cubic Rb2SnI6, conduction-band electrons by r²SCAN + SOC (remark: The undoped crystal's own electrons and holes change the coefficient by 10 μV/K or more up to 10¹⁸ per cm³ at 300 K, up to 10¹⁹ at 600 K and up to 10¹⁹ at 900 K, and the second set's often at heavier doping and lower temperature too. Those values hang on the gap, and on giving electrons and holes the same relaxation time. r2SCAN usually makes a gap too narrow. HSE06 gives these bands a gap of 0.56 eV) -> maximum PF/τ at 900 K with a Seebeck coefficient of at least 100 μV/K in magnitude 8.9 ×10¹⁰ W/(m K² s)
MnFe2Ni in P4mm by HSE06 -> magnetization M 2.48 μB per atom
Sn11AsS24 in R-3 by r²SCAN+rVV10 -> shear modulus 22 GPa, elastic modulus 55 GPa
non-crystalline indium tin magnesium oxide (In0.35Sn0.35Mg0.3O1.525) by r²SCAN+rVV10 (remark: a learned potential made the glass) -> average In Born effective charge Z* 3.23 e, average Mg Born effective charge Z* 2.09 e, average O Born effective charge Z* -2.06 e, average Sn Born effective charge Z* 3.91 e
Ca3LaMg4 in P4/mmm, #123 by r2SCAN -> volume-normalised absorption cross-section of a small spherical particle in water over 400–700 nm 30 μm²/μm³, volume-normalised absorption cross-section of a small spherical particle in water over 700–1350 nm 6.9 μm²/μm³
AgZnGaS3 in Cm, #8 by derived from AMSET without the carriers' screening of phonons (r²SCAN's bands fitted to HSE06's, with spin-orbit coupling), and from the phonons' Boltzmann equation (r²SCAN) -> ZT_max (n-type, T = 600 K, κ_ph scaled from 300 K) 0.163
Sr3LaMn2W2O12 in P1 by r²SCAN+U shifted to the HSE06 gap -> refractive index (589 nm, 21° from c) 2.29, index of refraction at 589 nm along a principal axis tilted 46° from a 2.34, refractive index at 589 nm in a direction 45° from the b axis 2.48
ZrS in P4/nmm, #129 by HSE12s -> theoretical energy band gap 0.00 eV [experiment: ZrS (NaCl type, Fm-3m): band gap 0 eV (a metal, no gap)]
Zr2Pd3Au3 in R32, #155 by r2SCAN -> per-atom electron population of the occupied Zr(4d) states 3.0, centre of gravity of the occupied Zr 4d states with respect to the Fermi energy -2.62 eV, per-atom electron population of the occupied Pd(4d) states 9.3, centre of gravity of the occupied Pd 4d states with respect to the Fermi energy -2.82 eV, per-atom electron population of the occupied Au(5d) states 9.6, centre of gravity of the occupied Au 5d states with respect to the Fermi energy -4.87 eV
Ba8Cu4(BO4)(AsO4)6(ClO4) in Pm, #6 by r²SCAN+U -> formation energy from the elements -1.99 eV/atom
MnCuZn6 in P4/mmm, #123, +2% biaxial strain in the (001) plane by PBEsol -> DOS near E_F (about ±0.2 eV) 0.330 states/eV per atom, spin polarization near the Fermi level -20.09 %, maximum site-projected spin moment 2.983 Bohr magnetons, elastic strain energy 2.641 meV atom⁻¹, average in-plane normal stress (+ tensile, − compressive) 1.566 GPa
Fe4Ni in Fmmm, #69 by r²SCAN+rVV10 -> K_0 187 GPa [experiment: Fe0.8Ni0.2 (alloy, ε (hcp), P63/mmc): bulk modulus 171.8 GPa (high-pressure phase, extrapolated to zero pressure, diamond-anvil XRD)]
Ba3Sr2 in R-3m, #166 by r2SCAN -> average atomic basin volume of barium from Bader analysis 60.3 Å³, average atomic basin volume of strontium from Bader analysis 69.7 Å³
Nb2Ru3Sn2 in R3m, #160 by r2SCAN -> m_e* 0.31 mₑ
Ba2HfO4 in I4/mmm, #139, hole transport by HSE06 + SOC -> highest power factor normalised by the relaxation time at 300 K 21 ×10¹⁰ W/(m K² s), highest power factor normalised by the relaxation time at 600 K 42 ×10¹⁰ W/(m K² s), highest power factor normalised by the relaxation time at 900 K 50 ×10¹⁰ W/(m K² s)
SrLa2S2F4 in I4/mmm by r2SCAN -> E_hull 1 meV atom⁻¹, crystal binding energy relative to isolated atoms 5.84 eV/atom, D_calc 5.15 g/cm^3